compound; space group; method; remark; highest zone-center phonon [cm⁻¹]
Lu4C2SSe; P-6m2; PET-OMAD-S (machine-learned potential); without LO-TO splitting; 498